Computed values

NaPoSe2 (I41/amd), neutral Se-on-Na antisite, 32-atom cell | r2SCAN+D3(BJ) (remark: doubtful) | near-Fermi-level density of states (DOS, window half-width ≈ 0.4 eV) 0.232 states/eV per atom
Pb9Te2Se (C2/m, No. 12) | DFT-r2SCAN | near-Fermi-level density of states (DOS, window half-width ≈ 0.4 eV) 0.489 states/eV per atom
TaMo (P4mm, No. 99), neutral N interstitial defect, 24-atom host supercell | DFT-PBEsol | near-Fermi-level density of states (DOS, window half-width ≈ 0.4 eV) 0.532 states/eV per atom
MnFePt3Ni3 (Pmmm, No. 47) | DFT-r2SCAN | near-Fermi-level density of states (DOS, window half-width ≈ 0.4 eV) 0.503 states/eV per atom | spin polarisation near the Fermi level -24.41 % | maximum spin magnetic moment on a single atom 3.899 μ_B
Ru4Zn2GaGe (P4/mmm, No. 123), Si dopant on a Ge site, substitution level 1/4 | MS-B86bl | near-Fermi-level density of states (DOS, window half-width ≈ 0.4 eV) 0.972 states/eV per atom
RhPt3Zn4 (P4/mmm, No. 123), Pd dopant on a Pt site (site 2 of 3), 16.7% Pd doping | HISS | near-Fermi-level density of states (DOS, window half-width ≈ 0.4 eV) 0.141 states/eV per atom
MnCo2 (Fmmm, No. 69) | DFT-PBEsol (remark: doubtful) | near-Fermi-level density of states (DOS, window half-width ≈ 0.4 eV) 1.634 states/eV per atom
HfRhAs (Pnma, No. 62) | DFT-HSE06 | near-Fermi-level density of states (DOS, window half-width ≈ 0.4 eV) 0.137 states/eV per atom
Ba2ScPbO6 (Fm-3m, No. 225), neutral Sc vacancy, 40-atom host supercell | DFT-HSE06 (remark: doubtful: the average over energy may be far from the value at the Fermi level itself, and can even change the other way) | near-Fermi-level density of states (DOS, window half-width ≈ 0.4 eV) 0.558 states/eV per atom
Y6RhZn (C2/m), Al substituting for Zn, 1 in 4 | HISS | near-Fermi-level density of states (DOS, window half-width ≈ 0.4 eV) 0.809 states/eV per atom
Mg3Hf3NiPd5 (Cmm2, No. 35), pressurized to 4 GPa | TPSS | near-Fermi-level density of states (DOS, window half-width ≈ 0.4 eV) 0.612 states/eV per atom
La2Pd3InSi4 (P-4m2, No. 115), neutral antisite Pd on the La sublattice, 30-atom host supercell | r2SCAN+SOC | near-Fermi-level density of states (DOS, window half-width ≈ 0.4 eV) 0.353 states/eV per atom
Sc4TeSe3 (Pmmm, No. 47), neutral Sc vacancy (site 3 of 3), 32-atom host supercell | DFT-PBEsol | near-Fermi-level density of states (DOS, window half-width ≈ 0.4 eV) 0.576 states/eV per atom
Pd4Pt2CoAl2 (Cm, No. 8) | DFT-r2SCAN (remark: doubtful: the run may have ended in a false, metastable or unconverged electronic or spin state) | near-Fermi-level density of states (DOS, window half-width ≈ 0.4 eV) 0.614 states/eV per atom | spin polarisation near the Fermi level -49.93 %
Ba2AuN2 (P-1, No. 2), neutral Ba vacancy, 30-atom host supercell | HSE12s | near-Fermi-level density of states (DOS, window half-width ≈ 0.4 eV) 0.407 states/eV per atom
InSb-IV (Cmcm), +2.4% uniaxial strain along [100], other dimensions held | DFT-PBEsol | near-Fermi-level density of states (DOS, window half-width ≈ 0.4 eV) 0.396 states/eV per atom | elastic strain energy 6.201 meV atom⁻¹ | tension-positive uniaxial stress 3.012 GPa
Ti2CuH2 (I4/mmm, No. 139), Ni dopant on a Cu site, substitution level 1/5 | DFT-PBEsol | near-Fermi-level density of states (DOS, window half-width ≈ 0.4 eV) 0.760 states/eV per atom
Sr4In3AuN4 (I4mm, No. 107), +1.5% biaxial strain parallel to (001), zero out-of-plane strain | DFT-PBEsol | near-Fermi-level density of states (DOS, window half-width ≈ 0.4 eV) 0.393 states/eV per atom | elastic strain energy 3.816 meV atom⁻¹ | mean biaxial stress (tension positive) 2.138 GPa
TiVW4N6 (Pm, No. 6) | r2SCAN+SOC | near-Fermi-level density of states (DOS, window half-width ≈ 0.4 eV) 0.422 states/eV per atom
NiZnGa (Pmmm, No. 47) | HSEsol | near-Fermi-level density of states (DOS, window half-width ≈ 0.4 eV) 0.288 states/eV per atom
Co4Al2InGe (Pmmm, No. 47) | DFT-PBEsol | near-Fermi-level density of states (DOS, window half-width ≈ 0.4 eV) 0.563 states/eV per atom | spin polarisation near the Fermi level 14.80 % | polycrystalline shear modulus in the Voigt-Reuss-Hill approximation 85.13 GPa | isotropic Young's modulus in the Voigt–Reuss–Hill (VRH) scheme 220.4 GPa | highest zone-center phonon frequency of the computed cell 327.9 cm-1 | maximum spin magnetic moment on a single atom 0.579 μ_B
TaIr8Al27 (C2/m, No. 12), intermediate pair | HSEsol | near-Fermi-level density of states (DOS, window half-width ≈ 0.4 eV) 0.147 states/eV per atom
La6Zn4AlSi (I4/mmm, No. 139) | DFT-r2SCAN | near-Fermi-level density of states (DOS, window half-width ≈ 0.4 eV) 0.795 states/eV per atom
TaCo6Al (P-6m2, No. 187), neutral antisite Ta on the Co sublattice (site 2 of 2), 24-atom host supercell | N12 | near-Fermi-level density of states (DOS, window half-width ≈ 0.4 eV) 1.292 states/eV per atom | spin polarisation near the Fermi level -8.24 % | net magnetic moment of the simulation cell (spin only) 3.89 μ_B | maximum spin magnetic moment on a single atom 0.582 μ_B
HfTiMoNi (F-43m), neutral Ni-on-Ti antisite, 32-atom cell | DFT-HSE06 | near-Fermi-level density of states (DOS, window half-width ≈ 0.4 eV) 0.511 states/eV per atom
La8As3Se5 (R-3m, No. 166), Br dopant on a Se site (site 1 of 3), substitution level 1/10 | DFT-r2SCAN | near-Fermi-level density of states (DOS, window half-width ≈ 0.4 eV) 0.491 states/eV per atom
ScPdSi (P-6m2) | DFT-r2SCAN | near-Fermi-level density of states (DOS, window half-width ≈ 0.4 eV) 0.383 states/eV per atom | orientationally averaged unscreened plasma frequency 3.916 eV | Drude ħω_p (ab-plane component) 3.445 eV | c-axis unscreened plasma energy 4.719 eV | ρ × λ (directional average) 18.27 10⁻¹⁶ Ω m² | basal-plane ρλ 24.19 10⁻¹⁶ Ω m²
Pt5Se6Te4 (P3m1, No. 156), S dopant on a Se site (site 4 of 6), substitution level 1/18 | rVV10 | near-Fermi-level density of states (DOS, window half-width ≈ 0.4 eV) 0.359 states/eV per atom
Y2NiPdAs2 (Pmc2_1, No. 26) | HSEsol | near-Fermi-level density of states (DOS, window half-width ≈ 0.4 eV) 0.256 states/eV per atom
cubic TiAl3, Re dopant on an Al site, substitution level 1/24 | r2SCAN+SOC | near-Fermi-level density of states (DOS, window half-width ≈ 0.4 eV) 0.457 states/eV per atom
HfTiSe4 (Cm) | rVV10 | near-Fermi-level density of states (DOS, window half-width ≈ 0.4 eV) 0.266 states/eV per atom | ΔE relative to the C2/m configuration -0.172 meV atom⁻¹
Mg3La4Zn (P4/mmm, No. 123), neutral La vacancy (14-fold site), 32-atom host supercell | DFT-HSE06 | near-Fermi-level density of states (DOS, window half-width ≈ 0.4 eV) 0.859 states/eV per atom